1. ScZrFeNi intermetallic (F$\bar{4}$3m, No. 216): DFT (r2SCAN) R at λ = 450 nm 44 %, R at λ = 550 nm 50 %, R at λ = 633 nm 53 %, R at λ = 650 nm 54 %
2. SrPd2Al9 (P6/mmm): DFT (r2SCAN) R at λ = 450 nm 67 %, R at λ = 550 nm 65 %, R at λ = 633 nm 64 %, R at λ = 650 nm 63 %